- SrMgFeF6 [No. 163]: PBE+U unit cell volume (Z = 2) 265.3 Å³
- ZrNi2Si2 [No. 139]: r²SCAN unit cell volume (Z = 2) 135.6 Å³, volume per atom 13.56 Å³
- SrCa2F6 [No. 139]: LDA cell volume V (18 atoms) 241.0 Å³
- AuZn4 [No. 139]: MS-B86bl cell volume 150.3 Å³, number of formula units Z 2, volume per atom 15.03 Å³
- Li4Dy3TmTe8 [No. 166]: r2SCAN+rVV10 unit cell volume (hexagonal axes) 1349 Å³, number of atoms in the cell 48, volume per atom 28.10 Å³
- CoPd3Sn4 [No. 164]: r²SCAN unit cell volume (Z = 1) 153.8 Å³
- Hf2MoAg [No. 123]: r²SCAN cell volume (Z = 1) 75.83 Å³
- RuCo5 [No. 189]: r²SCAN volume of the conventional unit cell 68.13 Å³, number of atoms in the cell 6
- PbMgO3 [R-3]: r²SCAN volume of the conventional unit cell (hexagonal axes) 365.7 Å³, number of atoms in the cell 30
- zinc-blende indium antimonide [No. 216]: CHGNet 0.3.0 (machine-learned potential) conventional cell volume (Z = 4) 293.3 Å³
- RbW4S8 [No. 187]: r2SCAN+rVV10 cell volume (Z = 1) 302.5 Å³, volume per atom 23.27 Å³
- Ta5Mo3 [No. 123]: r²SCAN volume of the conventional unit cell 135.8 Å³, number of formula units Z 1
- Ti2NbPd8 [No. 12]: r²SCAN conventional cell volume 333.7 Å³, number of atoms in the cell 22
- NbIr5Ga4 [No. 123]: SevenNet-l3i5 (machine-learned potential) unit-cell volume 148.3 Å³, number of formula units Z 1
- Co6NiTa2V2 [No. 156]: r²SCAN unit-cell volume 134.8 Å³, number of atoms in the cell 11, volume per atom 12.25 Å³
- Cr2Ru [Fd-3m]: HSE06 volume of the conventional unit cell (Z = 8) 283.5 Å³, volume per atom 11.81 Å³